r2SCAN meta-GGA run on BaRhIn4 in Pmma finished: enthalpy of formation = -0.5 eV atom⁻¹
r2SCAN meta-GGA run on Ca2Pd5Cu5 in Pmmm finished: enthalpy of formation = -0.4 eV atom⁻¹
DFT (PBEsol) run on CsDyZnTe3 in Cmcm finished: enthalpy of formation = -1.1 eV atom⁻¹
r2SCAN meta-GGA run on Ge2ON2 in Cc finished: enthalpy of formation = -0.6 eV atom⁻¹
PBE0 run on BaGa2Ge2O8 in P21/c finished: enthalpy of formation = -2.1 eV atom⁻¹
r2SCAN meta-GGA run on Na3Cd2NpS6 in C2/m finished: enthalpy of formation = -1.3 eV atom⁻¹
PET-OMat-S (machine-learned potential) run on ZrV2Te4 in C2/m (remark: not the ground state) finished: enthalpy of formation = -0.5 eV atom⁻¹
DFT-LDA run on ZrGe3 in Cmcm (remark: doubtful: it includes the strain energy of another functional's geometry) finished: enthalpy of formation = -0.4 eV atom⁻¹